Crystal  Space group  Case  Functional  Calculated smallest direct gap [eV]
MgCd<sub>2</sub>Hg<sub>2</sub>Se<sub>5</sub>  I-4m2, No. 119  (001) biaxial strain, ε = +1.6%  MS-PBEl  0.378
Be<sub>2</sub>Zn<sub>3</sub>SSe<sub>4</sub>  Cm, No. 8  (0 1 0) facet, 5.7 Å slab  HSE06  3.338